compound & symmetry & case & theory & remark & result \\
\hline
CsNaRhCl$_{6}$ & P312 & - & r2SCAN+rVV10 & - & formation energy -1.4 eV/atom \\
RbIO$_{3}$ & Pmn2$_{1}$ & - & r2SCAN+SOC & - & valence-band spin-splitting energy 29 meV; VB spin-splitting coefficient α 0.37 eV Å; conduction-band spin splitting Δ$_{c}$ 130 meV; SOC-induced spin-splitting parameter α (conduction band) 1.1 eV Å \\
CaCu$_{4}$Al$_{6}$ & P$\bar{6}$m2 & - & r²SCAN & - & V$_{zz}$ at the Ca nucleus -1.37 ×10²¹ V/m²; Ca-site field-gradient asymmetry parameter 0.00; absolute value of the nuclear quadrupole coupling constant of calcium 1.35 MHz; highest Ca NQR frequency 0.290 MHz \\
Lu$_{6}$WO$_{12}$ & R$\bar{3}$ & - & r²SCAN & - & fixed-lattice dE_CBM/dT at 300 K -0.57 meV/K; CBM ZPR (fixed lattice) -524 meV; conduction band edge shift at 300 K (fixed lattice) -630 meV \\
BaSn$_{2}$O$_{3}$ & C2/c & - & r²SCAN & - & electron effective mass m$_{e}$* along the b direction 0.38 m_e; electron mass 2° off the a-axis 0.53 m_e; electron effective mass m$_{e}$* at 2° from the (001) normal 11 m_e \\
KAlSiO$_{4}$ & I$\bar{4}$ & under biaxial strain of -1.5% in the (001) plane & optB88-vdW & - & reciprocal of the direction-averaged inverse hole effective mass 2.411 m_e \\
a-Sn$_{0.38}$Zn$_{0.36}$Ga$_{0.26}$O$_{1.51}$ & - & - & r2SCAN+rVV10 & a learned potential made the glass; this method failed its lab check; its conductivities tend to be low & k$_{AF}$ (T = 100 K) 0.460 W/m-K; k$_{AF}$ (T = 150 K) 0.609 W/m-K; k$_{AF}$ (T = 200 K) 0.709 W/m-K; k$_{AF}$ (T = 250 K) 0.778 W/m-K; k$_{AF}$ (T = 400 K) 0.884 W/m-K; k$_{AF}$ (T = 500 K) 0.916 W/m-K \\
Sr$_{2}$SbO$_{2}$Te$_{2}$ & C2/m & - & r2SCAN+rVV10 & - & shortest Sb–O distance 2.09 angstrom; shortest Sr–O distance 2.43 angstrom; shortest Sb–Te distance 3.00 angstrom \\
CuSbF$_{6}$ & Fm$\bar{3}$m & - & r²SCAN & - & shear modulus of elasticity 16 GPa; Young's modulus E 45 GPa \\
Sr$_{3}$(BO$_{3}$)P & P6$_{3}$/mmc & - & r²SCAN & - & mean on-site interatomic force constant (IFC) for Sr 98 N/m; mean on-site interatomic force constant (IFC) for B 618 N/m; mean on-site interatomic force constant (IFC) for P 65 N/m; mean on-site interatomic force constant (IFC) for O 296 N/m \\
Au4ZnIn & P21/m & - & r²SCAN & - & worst-axis ρ$_{0λ}$ 12.6 ×10⁻¹⁶ Ω m² \\
Pb$_{3}$As$_{2}$ & R$\bar{3}$m & - & Eliashberg theory (on r2SCAN's linear response, with PBEsol's spin-orbit correction) & - & Sommerfeld coefficient γ (r2SCAN, SOC-corrected where applicable) 3.71 mJ/(mol K²); λ$_{ep}$ 0.52; clean-limit London penetration depth (r2SCAN, with any spin-orbit correction) 121 nm; λ⟨ω²⟩ (r2SCAN, with any SOC correction) 52 meV²; ω$_{log}$ (r2SCAN, with any SOC correction) 7.5 meV \\
Ti$_{4}$PtNiAl$_{6}$ & Imm2 & - & HSE & - & volume 15 Å^3/atom \\
La$_{5}$Si$_{4}$ & C2/m & - & r2SCAN+SOC & doubtful: it includes the strain energy of another functional's geometry & formation energy -0.7 eV/atom \\
CoAl$_{3}$ & Pnma & - & r²SCAN & - & per cent change in a-axis length for a unit-cell volume change of 1 per cent 0.18; per cent change in b-axis length for a unit-cell volume change of 1 per cent 0.23; percent expansion of the c axis for 1% volume expansion 0.59 \\
LaMg$_{2}$Zn$_{2}$ & C2/m & - & GGA-PBEsol & - & lowest zone-center optical phonon frequency (negative if imaginary) 91.00 cm^-1; λ$_{ep}$ 0.474; electronic mean free path ℓ at 300 K 5.673 nm \\
Mg$_{3}$Ti$_{3}$In$_{2}$ & Pm & - & r²SCAN & - & max. atomic-sphere spin moment m$_{s}$ 1.21 Bohr magnetons \\
UZrRh$_{6}$ & P4/mmm & - & r²SCAN & - & V$_{zz}$ at the Zr nucleus -0.21 ×10²¹ V/m²; Zr-site field-gradient asymmetry parameter 0.00; absolute value of the nuclear quadrupole coupling constant of zirconium 0.887 MHz; highest Zr NQR frequency 0.266 MHz \\
BePo & P6$_{3}$mc & - & r²SCAN & - & net spin moment 0.0 Bohr magnetons per atom \\
Ti$_{6}$PdAu & Pm$\bar{3}$ & - & r²SCAN & - & net spin moment 0.0 Bohr magnetons per atom \\
GeZr2S3Se3 & P3m1 & - & r2SCAN+rVV10 & - & lowest zone-center optical phonon frequency (negative if imaginary) 22.37 cm^-1 \\
Ag2BeGeS4 & I-4 & Ge vacancy & HSE & further charges may be stable & ε(0/2+) − E$_{v}$ 0.97 eV; E$_{c}$ − ε(0/2+) 1.69 eV; ε(2-/0) − E$_{v}$ 1.69 eV; E$_{c}$ − ε(2-/0) 0.97 eV; ε(4-/2-) − E$_{v}$ 2.53 eV; E$_{c}$ − ε(4-/2-) 0.13 eV \\
Ca$_{7}$Sn$_{2}$GeN$_{2}$ & Cmmm & neutral Sn$_{Ca}$ defect (site 1 of 4), 24-atom supercell, elemental reference states & optB86b-vdW & doubtful: it includes the strain energy of another functional's geometry & defect formation energy 1.5 eV \\
Nb$_{12}$CrGa$_{5}$C$_{6}$ & P$\bar{6}$2m & - & r2SCAN+DMFT at 600 K with a fixed double counting, paramagnetic & - & E$_{g}$ (DMFT, paramagnetic) 0.0 eV; equal-time local moment from DMFT 3.88 Bohr magnetons; long-lived local magnetic moment (DMFT) 3.65 Bohr magnetons \\
HfTa on an a-HfSiO$_{4}$ substrate & - & - & r2SCAN with HSE06 band edges & a learned potential made the glass; doubtful & Schottky barrier height for holes 4.894 eV \\
Fe$_{2}$NiSi & F$\bar{4}$3m & - & r²SCAN & - & elastic stiffness constant C$_{11}$ 279 GPa; elastic stiffness constant C$_{12}$ 176 GPa; elastic stiffness constant C$_{44}$ 142 GPa \\
Hf$_{2}$FeZn & P4/mmm & - & r²SCAN & - & mean Bader basin volume V$_{Bader}$ of Hf 15.4 Å³; mean Bader basin volume V$_{Bader}$ of Fe 18.7 Å³; mean Bader basin volume V$_{Bader}$ of Zn 18.1 Å³ \\
ScZrInAl & P4mm & - & r²SCAN & - & saturation magnetisation μ_0M_s 0.074 T; spin polarization at E$_{F}$ 29 % \\
InGaZnO$_{4}$ & P2/m & Hf$_{In}$–v$_{In}$, chemically ordered alloy & r²SCAN & Hf_In–v_In can rearrange into a lower defect & E$_{bind}$ (energy cost of separating the pair) for Hf$_{In}$ (q = +1) + v$_{In}$ (q = -2) → (Hf$_{In}$-v$_{In}$) (q = -1) 1.14 eV; E$_{bind}$ (energy cost of separating the pair) for Hf$_{In}$ (q = +1) + v$_{In}$ (q = -3) → (Hf$_{In}$-v$_{In}$) (q = -2) 1.40 eV \\
PdGeS & Pca21 & at 300 K & r²SCAN & - & lattice component of thermal conductivity (κ$_{l}$) 17 W/m-K; lattice thermal conductivity without isotope scattering 18 W/m-K; lattice thermal conductivity at a grain size of 100 nm 8.2 W/m-K; phonon thermal diffusivity D$_{ph}$ 8.0 mm²/s; volumetric heat capacity at constant volume 2.18 MJ/(m³ K); C$_{v}$-weighted anharmonic phonon linewidth as % of frequency 0.42 \\
amorphous Zr54W28Al18 & - & - & r²SCAN & a learned potential made the glass; this method failed its lab check & κ$_{e}$ + κ$_{L}$ at 600 K 9.75 W/m-K \\
SrAgAs (10$\bar{1}$2) & P6$_{3}$/mmc & AgAs-terminated, with 2 Sr beneath & r²SCAN & - & work function Φ 3.2 eV \\